DFT results

the Ti-Mo-Ir compound Ti5Mo4Ir (#123) was studied in r²SCAN, where its unit-cell volume (10 atoms) equals 154.7 Å³ and its volume per atom equals 15.47 Å³.
Within PBE+D3(BJ), SbVTe4 (Pmn21) is found to have a unit-cell volume (12 atoms) of 313.3 Å³ and a volume per atom of 26.11 Å³.